Task: estimate the PBEsol+DMFT result for orthorhombic Ca2Rh2Ag [Immm].
Answer: electronic heat capacity coefficient γ 15.425 mJ/(mol K²)